crystal, space group, theory, result
BeZnSe2, P-4m2, LDA, shear modulus (Hill average) 40.73 GPa; Young's modulus (Hill average) 104.0 GPa; highest zone-centre vibration of the computed cell 525.9 cm⁻¹; energy of mixing from ZnSe and BeSe in the F-43m structure 24.21 meV/atom; Poisson's ratio (Hill average) 0.277; longitudinal speed of sound in a polycrystal 5.100 km/s
Cd(SeCN)2, C2/m, r²SCAN, density 3.51 g/cm³; energy above competing phases 387 meV/atom; cohesive energy 4.26 eV/atom